{"compound": "BaAgAs", "space_group": "P63/mmc", "system": "La on Ba's site", "method": "r2SCAN+rVV10 with HSE06 band edges", "transition level above valence band (+1/0) [eV]": 0.69, "transition level below conduction band (+1/0) [eV]": 0.00}
{"compound": "perovskite barium zirconium trisulfide", "system": "nitrogen dopant on a sulfur site, Wyckoff position 4c at (0.5, 0.25, 0.56)", "method": "r2SCAN+rVV10 with HSE06 band edges", "transition level above valence band (+3/+2) [eV]": 0.60, "transition level below conduction band (+3/+2) [eV]": 1.21, "transition level above valence band (+2/+1) [eV]": 0.67, "transition level below conduction band (+2/+1) [eV]": 1.13, "transition level above valence band (+1/-1) [eV]": 0.91, "transition level below conduction band (+1/-1) [eV]": 0.90}